Computed values

We ran r2SCAN+rVV10 on C11H15Cl6NO3 in P21 and found that its field gradient Vzz (N) is -7.38 ×10²¹ V/m², its field gradient's asymmetry (N) is 0.34, its quadrupole coupling size (N) is 3.65 MHz and its highest NQR line (N) is 3.04 MHz. When Zn2RuLa8 in C2/m is calculated with r2SCAN, the field gradient Vzz (Ru) is 12.4 ×10²¹ V/m², the field gradient's asymmetry (Ru) is 0.87, the quadrupole coupling size (Ru) is 138 MHz, the highest NQR line (Ru) is 37.3 MHz, the field gradient Vzz (Zn) is 2.52 ×10²¹ V/m² and the field gradient's asymmetry (Zn) is 0.48. We ran r2SCAN on YScPt2 in Amm2 and found that its field gradient Vzz (Y) is -0.97 ×10²¹ V/m², its field gradient Vzz (Sc) is -0.24 ×10²¹ V/m², its field gradient's asymmetry (Sc) is 0.35, its quadrupole coupling size (Sc) is 1.25 MHz and its highest NQR line (Sc) is 0.265 MHz. When Rb3SbO3Se in R3c is calculated with r2SCAN+rVV10, the field gradient Vzz (Se) is 41.0 ×10²¹ V/m² and the field gradient's asymmetry (Se) is 0.00. When C21H16NOP in P-1 is calculated with r2SCAN+rVV10, the field gradient Vzz (N) is -4.91 ×10²¹ V/m², the field gradient's asymmetry (N) is 0.63, the quadrupole coupling size (N) is 2.43 MHz and the highest NQR line (N) is 2.20 MHz. When Cu4YCa in Immm is calculated with r2SCAN, the field gradient Vzz (Ca) is -1.45 ×10²¹ V/m², the field gradient's asymmetry (Ca) is 0.95, the quadrupole coupling size (Ca) is 1.43 MHz, the highest NQR line (Ca) is 0.277 MHz, the field gradient Vzz (Y) is 3.03 ×10²¹ V/m² and the field gradient's asymmetry (Y) is 0.73. When Pu2LiRbS4 in Cmcm is calculated with r2SCAN, the field gradient Vzz (Rb) is -1.84 ×10²¹ V/m², the field gradient's asymmetry (Rb) is 0.20, the quadrupole coupling size (Rb) is 5.94 MHz, the highest NQR line (Rb) is 2.99 MHz, the field gradient Vzz (Li) is -0.064 ×10²¹ V/m² and the field gradient's asymmetry (Li) is 0.12. When Al5Ag3Ba in Cmcm is calculated with r2SCAN, the field gradient Vzz (Ba) is -0.48 ×10²¹ V/m², the field gradient's asymmetry (Ba) is 0.78, the quadrupole coupling size (Ba) is 2.74 MHz and the highest NQR line (Ba) is 1.50 MHz. When AlCuSm in P-62m is calculated with r2SCAN, the field gradient Vzz (Al) is 0.68 ×10²¹ V/m², the field gradient's asymmetry (Al) is 0.20, the quadrupole coupling size (Al) is 2.42 MHz and the highest NQR line (Al) is 0.720 MHz. When Ag5Sc4La in P4/mmm is calculated with r2SCAN, the field gradient Vzz (La) is -17.2 ×10²¹ V/m², the field gradient's asymmetry (La) is 0.00, the quadrupole coupling size (La) is 85.7 MHz and the highest NQR line (La) is 18.4 MHz. When KHS3 in P21 is calculated with r2SCAN, the field gradient Vzz (K) is 1.45 ×10²¹ V/m², the field gradient's asymmetry (K) is 0.69, the quadrupole coupling size (K) is 2.11 MHz, the highest NQR line (K) is 1.14 MHz, the field gradient Vzz (H) is 1.14 ×10²¹ V/m² and the field gradient's asymmetry (H) is 0.19. When BaTlKF6 in P-31c is calculated with r2SCAN, the field gradient Vzz (K) is 1.70 ×10²¹ V/m², the field gradient's asymmetry (K) is 0.00, the quadrupole coupling size (K) is 2.48 MHz, the highest NQR line (K) is 1.24 MHz, the field gradient Vzz (Tl) is 5.04 ×10²¹ V/m² and the field gradient's asymmetry (Tl) is 0.00. When NpNa4S5 in I4/m is calculated with r2SCAN, the field gradient Vzz (Na) is 0.81 ×10²¹ V/m², the field gradient's asymmetry (Na) is 0.01, the quadrupole coupling size (Na) is 2.03 MHz and the highest NQR line (Na) is 1.01 MHz. When CuYSrSi3 in Fmmm is calculated with r2SCAN, the field gradient Vzz (Cu) is 3.65 ×10²¹ V/m², the field gradient's asymmetry (Cu) is 0.01, the quadrupole coupling size (Cu) is 19.4 MHz and the highest NQR line (Cu) is 9.72 MHz. When Rh2MgGe2 in I4/mmm is calculated with r2SCAN, the field gradient Vzz (Ge) is -1.03 ×10²¹ V/m², the field gradient's asymmetry (Ge) is 0.00, the quadrupole coupling size (Ge) is 4.88 MHz and the highest NQR line (Ge) is 0.813 MHz. When cubic antiperovskite Ca3GeO in Pm-3m is calculated with r2SCAN, the field gradient Vzz (Ca) is -3.90 ×10²¹ V/m², the field gradient's asymmetry (Ca) is 0.00, the quadrupole coupling size (Ca) is 3.85 MHz, the highest NQR line (Ca) is 0.825 MHz, the field gradient Vzz (Ge) is 0.00 ×10²¹ V/m² and the field gradient Vzz (O) is 0.00 ×10²¹ V/m². When MnCoAs in Pnma is calculated with r2SCAN, the field gradient Vzz (Mn) is -2.50 ×10²¹ V/m², the field gradient's asymmetry (Mn) is 0.04, the quadrupole coupling size (Mn) is 20.0 MHz, the highest NQR line (Mn) is 5.99 MHz, the field gradient Vzz (Co) is 1.40 ×10²¹ V/m² and the field gradient's asymmetry (Co) is 0.74. When ULi2K2S4 in C2/m is calculated with r2SCAN, the field gradient Vzz (K) is -0.66 ×10²¹ V/m², the field gradient's asymmetry (K) is 0.28, the quadrupole coupling size (K) is 0.956 MHz, the highest NQR line (K) is 0.485 MHz, the field gradient Vzz (Li) is -0.037 ×10²¹ V/m² and the field gradient's asymmetry (Li) is 0.42. We ran r2SCAN+rVV10 on C6H6N2O2S in P21/c and found that its field gradient Vzz (S) is -21.8 ×10²¹ V/m², its field gradient's asymmetry (S) is 0.88, its quadrupole coupling size (S) is 36.5 MHz and its highest NQR line (S) is 20.5 MHz. When Mg8Ga2Ge in C2/m is calculated with r2SCAN, the field gradient Vzz (Ga) is 4.88 ×10²¹ V/m², the field gradient's asymmetry (Ga) is 0.34, the quadrupole coupling size (Ga) is 20.2 MHz, the highest NQR line (Ga) is 10.3 MHz, the field gradient Vzz (Ge) is -4.41 ×10²¹ V/m² and the field gradient's asymmetry (Ge) is 0.80. We ran r2SCAN on AlGaPt2Ca in I-4m2 and found that its field gradient Vzz (Ca) is 2.96 ×10²¹ V/m², its field gradient's asymmetry (Ca) is 0.00, its quadrupole coupling size (Ca) is 2.92 MHz, its highest NQR line (Ca) is 0.625 MHz, its field gradient Vzz (Al) is -0.51 ×10²¹ V/m² and its field gradient's asymmetry (Al) is 0.00. When W3Ti in Immm is calculated with r2SCAN, the field gradient Vzz (Ti) is -0.81 ×10²¹ V/m², the field gradient's asymmetry (Ti) is 0.53, the quadrupole coupling size (Ti) is 4.83 MHz and the highest NQR line (Ti) is 1.01 MHz. When AuPd3Mg2 in Cmmm is calculated with r2SCAN, the field gradient Vzz (Mg) is -0.55 ×10²¹ V/m², the field gradient's asymmetry (Mg) is 0.85, the quadrupole coupling size (Mg) is 2.65 MHz and the highest NQR line (Mg) is 0.718 MHz. We ran r2SCAN+U on Mo2CaO4 in Pnma and found that its field gradient Vzz (Ca) is -0.51 ×10²¹ V/m², its field gradient's asymmetry (Ca) is 0.71, its quadrupole coupling size (Ca) is 0.505 MHz and its highest NQR line (Ca) is 0.102 MHz.